DFT results

According to DFT (r2SCAN), FePdSb4 in P2/m has a plasma frequency of 3.06 eV, a rms Fermi velocity of 6.15 ×10⁵ m/s, a resistivity times mean free path of 33.8 ×10⁻¹⁶ Ω m², a lowest plasma frequency of 1.47 eV, a highest plasma frequency of 4.67 eV and a resistivity times mean free path along best axis of 15.1 ×10⁻¹⁶ Ω m².
According to DFT (r2SCAN), LaFeCoC2 in I-4m2 has a plasma frequency of 3.82 eV, a rms Fermi velocity of 4.24 ×10⁵ m/s, a resistivity times mean free path of 15.1 ×10⁻¹⁶ Ω m², a lowest plasma frequency of 3.69 eV, a highest plasma frequency of 4.06 eV and a resistivity times mean free path along best axis of 12.1 ×10⁻¹⁶ Ω m².
At the DFT (r2SCAN) level, Zr4Sn2CN in P-3m1 shows a plasma frequency of 4.83 eV, a rms Fermi velocity of 6.60 ×10⁵ m/s, a resistivity times mean free path of 14.8 ×10⁻¹⁶ Ω m², a lowest plasma frequency of 2.80 eV, a highest plasma frequency of 5.58 eV and a resistivity times mean free path along best axis of 11.3 ×10⁻¹⁶ Ω m².
At the DFT (r2SCAN) level, MgNiPdGa in F-43m shows a plasma frequency of 7.06 eV, a rms Fermi velocity of 7.46 ×10⁵ m/s and a resistivity times mean free path of 7.59 ×10⁻¹⁶ Ω m².
At the DFT (r2SCAN) level, Mg8CuAg2 in C2/m shows a plasma frequency of 6.26 eV, a rms Fermi velocity of 10.0 ×10⁵ m/s, a resistivity times mean free path of 13.2 ×10⁻¹⁶ Ω m², a lowest plasma frequency of 5.41 eV, a highest plasma frequency of 6.79 eV and a resistivity times mean free path along best axis of 11.5 ×10⁻¹⁶ Ω m².
At the DFT (r2SCAN) level, zeta-V4C3 shows a plasma frequency of 3.20 eV, a rms Fermi velocity of 3.07 ×10⁵ m/s, a resistivity times mean free path of 15.6 ×10⁻¹⁶ Ω m², a lowest plasma frequency of 2.33 eV, a highest plasma frequency of 3.56 eV and a resistivity times mean free path along best axis of 13.1 ×10⁻¹⁶ Ω m².
At the DFT (r2SCAN) level, SrPdAl in Pbcm shows a plasma frequency of 3.24 eV, a rms Fermi velocity of 4.85 ×10⁵ m/s, a resistivity times mean free path of 25.6 ×10⁻¹⁶ Ω m², a lowest plasma frequency of 1.89 eV, a highest plasma frequency of 4.45 eV and a resistivity times mean free path along best axis of 15.0 ×10⁻¹⁶ Ω m².
At the DFT (r2SCAN) level, Y6CoS5 in C2/m shows a plasma frequency of 1.48 eV, a rms Fermi velocity of 2.40 ×10⁵ m/s, a resistivity times mean free path of 57.4 ×10⁻¹⁶ Ω m², a lowest plasma frequency of 1.27 eV, a highest plasma frequency of 1.63 eV and a resistivity times mean free path along best axis of 48.1 ×10⁻¹⁶ Ω m².
According to DFT (r2SCAN), PbTcO4 in P21/c has a plasma frequency of 0.71 eV, a rms Fermi velocity of 1.50 ×10⁵ m/s, a resistivity times mean free path of 164 ×10⁻¹⁶ Ω m², a lowest plasma frequency of 0.60 eV, a highest plasma frequency of 0.86 eV and a resistivity times mean free path along best axis of 128 ×10⁻¹⁶ Ω m².
According to DFT (r2SCAN), SrAu4Sn12 in Im-3 has a plasma frequency of 2.97 eV, a rms Fermi velocity of 5.00 ×10⁵ m/s and a resistivity times mean free path of 30.9 ×10⁻¹⁶ Ω m².
At the DFT (r2SCAN) level, Sc5Ni4Ga in P4/mmm shows a plasma frequency of 5.13 eV, a rms Fermi velocity of 5.09 ×10⁵ m/s, a resistivity times mean free path of 9.87 ×10⁻¹⁶ Ω m², a lowest plasma frequency of 4.51 eV, a highest plasma frequency of 5.41 eV and a resistivity times mean free path along best axis of 8.83 ×10⁻¹⁶ Ω m².
According to DFT (r2SCAN), Fe3Ir2Pd in P4/mmm has a plasma frequency of 3.84 eV, a rms Fermi velocity of 3.68 ×10⁵ m/s, a resistivity times mean free path of 13.3 ×10⁻¹⁶ Ω m², a lowest plasma frequency of 3.28 eV, a highest plasma frequency of 4.78 eV and a resistivity times mean free path along best axis of 7.65 ×10⁻¹⁶ Ω m².
According to DFT (r2SCAN), Y6PdAl2 in P42/mnm has a plasma frequency of 1.91 eV, a rms Fermi velocity of 2.24 ×10⁵ m/s and a resistivity times mean free path of 32.9 ×10⁻¹⁶ Ω m².
At the DFT (r2SCAN) level, ZrWMo14 in Cmmm shows a plasma frequency of 7.21 eV, a rms Fermi velocity of 8.02 ×10⁵ m/s, a resistivity times mean free path of 8.06 ×10⁻¹⁶ Ω m², a lowest plasma frequency of 6.67 eV, a highest plasma frequency of 7.48 eV and a resistivity times mean free path along best axis of 7.56 ×10⁻¹⁶ Ω m².
At the DFT (r2SCAN) level, ZrAuAl in P-6m2 shows a plasma frequency of 4.25 eV, a rms Fermi velocity of 5.06 ×10⁵ m/s, a resistivity times mean free path of 14.4 ×10⁻¹⁶ Ω m², a lowest plasma frequency of 3.69 eV, a highest plasma frequency of 5.19 eV and a resistivity times mean free path along best axis of 10.9 ×10⁻¹⁶ Ω m².
At the DFT (r2SCAN) level, Ni7InP2 in I4/mmm shows a plasma frequency of 4.07 eV, a rms Fermi velocity of 3.59 ×10⁵ m/s, a resistivity times mean free path of 13.0 ×10⁻¹⁶ Ω m², a lowest plasma frequency of 4.00 eV, a highest plasma frequency of 4.10 eV and a resistivity times mean free path along best axis of 12.1 ×10⁻¹⁶ Ω m².